SrCaCu4Ge2 in P-6m2 was studied in DFT (r2SCAN), where its C11 equals 167 GPa, its C12 equals 59.0 GPa, its C13 equals 17.6 GPa, its C33 equals 98.7 GPa and its C44 equals 17.6 GPa.